First-principles data

Compound	Symmetry	Method	Result
NaTlCa2Cl8	P2/m	r²SCAN+rVV10	unit cell volume 319.2 Å³; number of formula units Z 1
CrRh5	Cmmm	SevenNet-l3i5 (machine-learned potential)	unit cell volume 167.0 Å³; number of atoms in the cell 12
K5Fe3O6	I-42d	PBE+U	unit cell volume (Z = 4) 1053 Å³; volume per atom 18.81 Å³
LiAgC2	P-6m2	GGA-PBEsol	unit cell volume (4 atoms) 64.65 Å³